Formula	Space group	Theory	Result
Ge7Sn9	P3m1	PET-OMat-S (machine-learned potential)	unit cell volume 494.2 Å³; number of formula units Z 1
GaIn3Sb4	P-43m	PET-OMAD-S (machine-learned potential)	cell volume V (8 atoms) 263.9 Å³; volume per atom 32.99 Å³